compound  space group  method  remark  result
PbZn4S2Te3  Cm  PET-OMAD-S (machine-learned potential)  -  cell volume V (20 atoms) 529.7 Å³; volume per atom 26.49 Å³
CaHMgP  R$\bar{3}$m, #166  PBEsol  -  unit cell volume (hexagonal axes, 24 atoms) 433.9 Å³
La$_4$O$_{13}$Si$_3$Sr  P$\bar{3}$, #147  r2SCAN  -  unit cell volume (Z = 2) 591.8 Å³
Cu2TlAlS4  I-4  HSE06  -  unit-cell volume 326.2 Å³; number of atoms in the cell 16; volume per atom 20.39 Å³
OSTe  P2$_1$/m, #11  MACE-MPA-0+D3(BJ) (machine-learned potential)  doubtful: it relaxed to a cell whose proportions differ from the given one's by over 8%  cell volume V (Z = 2) 120.4 Å³
AsInPPd$_5$Y  P4mm, #99  MACE-MPA-0 (machine-learned potential)  -  unit-cell volume (9 atoms) 152.6 Å³
LiAuAs2I8  P2  r2SCAN  -  unit-cell volume (12 atoms) 452.0 Å³
HfO$_8$Ti$_3$  I$\bar{4}$2m, #121  PET-MAD-S 1.6 (machine-learned potential)  -  cell volume V 245.1 Å³; number of formula units Z 2
AgGaMgSe$_3$  Cm, #8  r2SCAN+rVV10  -  cell volume (12 atoms) 300.8 Å³; volume per atom 25.07 Å³
CaAl2TaS6  P-1  r2SCAN  -  unit-cell volume 946.4 Å³; number of atoms in the cell 40; volume per atom 23.66 Å³
AgCl$_2$Cu  P$\bar{4}$m2, #115  PBE+D3  doubtful: it relaxed to a cell whose proportions differ from the given one's by over 8%  volume of the conventional unit cell 79.24 Å³; number of formula units Z 1
WNbS2Se2  P3m1  optB88-vdW  -  conventional cell volume (6 atoms) 122.9 Å³
carlfriesite (CaO$_8$Te$_3$)  -  r2SCAN  -  volume of the conventional unit cell 647.0 Å³; number of formula units Z 4
RuC  F-43m  HSE06  -  volume of the conventional unit cell (Z = 4) 91.20 Å³
VCoGe  P4/nmm  r2SCAN  -  unit cell volume 85.91 Å³; number of formula units Z 2; volume per atom 14.32 Å³
SiTe$_{15}$Zr$_9$  P3m1, #156  r2SCAN  -  conventional cell volume 768.8 Å³; number of formula units Z 1